Computed values

Calculations on FeTi2S2Se2 (C2/m) with GFN1-xTB (tight binding) (remark: doubtful: it relaxed to a cell whose proportions differ from the given one's by over 8%) yield a cell volume V of 225.7 Å³ and a number of atoms in the cell of 14. With MACE-MPA-0 (machine-learned potential), we obtain for Nd2Cu2Cd (Cmmm) a cell volume V of 233.4 Å³ and a number of formula units Z of 2. With PBEsol, we obtain for chalcopyrite CuInS2 a cell volume V of 332.5 Å³, a number of formula units Z of 4 and a volume per atom of 20.78 Å³. With BEEF-vdW, we obtain for NaFeO2 (Ima2) a cell volume V of 239.7 Å³ and a number of formula units Z of 4.